First-principles data

| compound | symmetry | theory | total magnetization [μB per formula unit] |
|---|---|---|---|
| Na2Mg5InSn2 | I4/mmm | r²SCAN | 0.00 |
| MnNiI4 | Imma | r²SCAN+U | 0.00 |